First-principles data

According to PET-OMat-S (machine-learned potential), α-germanium(II) telluride has a unit cell volume (hexagonal axes, Z = 3) of 170.1 Å³.

At the PBE0-1/3+SOC level, HfTi2Pt4P4 (space group I-42m) shows a volume of the unit cell of 390.7 Å³ and a number of formula units Z of 2.